## Ir5Ni3 (space group No. 119)
DFT (r2SCAN) results
a-axis length: 3.711 Å
c: 15.07 Å
volumetric mass density: 18.20 g cm⁻³
mean distance to the closest neighbouring atom: 2.598 Å
d_min(Ni–first shell): 2.591 Å
longest Ni–neighbour distance in the first coordination sphere: 2.673 Å